DFT results

crystal  space group  method  result
SrN6  P21/m  r2SCAN  transverse speed of sound in a polycrystal 2.297 km/s; elastic Debye temperature 317.0 K
monoclinic ordered Na₀.₅Li₀.₅GaSi₂O₆  C2  r2SCAN  mean Bader charge (Na) 0.89 e; mean Bader charge (Li) 0.92 e; mean Bader charge (Ga) 2.07 e; mean Bader charge (Si) 3.34 e; mean Bader charge (O) -1.61 e